Calculated properties

Compound & Space group & System & Theory & Result \\
\hline
CrTiSb & Pnma, #62 & - & DFT-r2SCAN & elastic stiffness constant C$_{44}$ 41.5 GPa; elastic stiffness constant C$_{55}$ 36.1 GPa; elastic stiffness constant C$_{66}$ 70.0 GPa \\
NbIr$_{3}$Ba$_{4}$O$_{12}$ & R-3m, #166 & evaluated at temperature T = 300 K & DFT-r2SCAN & a-axis lattice thermal conductivity 3.9 W/m·K; κ$_{lat}$ (b axis) 3.9 W/m·K; LTC along the c-axis 5.2 W/m·K \\